Hf4MoC3N2 [R-3m] / r²SCAN / magnetic moment 0.0 μB/atom
TbCo2Si2 [I4/mmm] / PBE (remark: 4f moments left out) / magnetic moment 0.0 μB/atom
CsPt2B2 [I4/mmm] / r2SCAN+rVV10 / magnetic moment 0.0 μB/atom
SnNb2O6 [C2/c] / r2SCAN+rVV10 / magnetic moment 0.0 μB/atom
RbK2PdF5 [Pnma] / r2SCAN+rVV10 / magnetic moment 0.0 μB/atom
Sc2MoO6 [P312] / r2SCAN+rVV10 / magnetic moment 0.0 μB/atom
RbSrBi [P4/nmm] / r2SCAN+rVV10 / magnetic moment 0.0 μB/atom
rutile-type CrO2 / HSE06 / magnetic moment 0.7 μB/atom; vs experiment: saturation moment per atom = 0.667 μB (rutile)
U3HfSb5 [P6_3/mcm] / PBE / magnetic moment 0.9 μB/atom
perovskite KMgF3 [Pm-3m] / r2SCAN+rVV10 / magnetic moment 0.0 μB/atom
TiRhH [P4/mmm] / r²SCAN / magnetic moment 0.0 μB/atom
Ni4BeSi [Pmn2_1] / r²SCAN / magnetic moment 0.0 μB/atom
MgMnGe, (001) film, t ≈ 13 Å, outermost Mg atoms replaced with Cd / PBE / magnetic moment 0.7 μB/atom
Na4Si2As2O3 [P321] / PBE / magnetic moment 0.0 μB/atom
Cs2NaRuO4 [P-1] / PBE / magnetic moment 0.1 μB/atom
Ni2MnSe3 [P6_3/mcm] / r2SCAN+rVV10 / magnetic moment 0.0 μB/atom